Simulation summary

1. RaCe2Mn2O7 (I4/mmm): HSE06 sizes of the largest moments within atomic spheres (Mn) 3.54 μB, sizes of the largest moments within atomic spheres (Ce) 0.91 μB
2. chalcopyrite ZnSiAs2 (I-42d), -3.6% biaxial strain in the (110) plane, other dimensions held: HSEsol calculated smallest direct gap 1.335 eV; vs measured: unstrained ZnSiAs2 (chalcopyrite, I-42d): smallest direct gap = 2.13 eV (298 K)
3. Sc3IrGa2Al3 (P-62m): PBEsol volume 17.3 Å³/atom
4. La2ScTiO6 (P21/c): r2SCAN+U magnetisation 0.090 T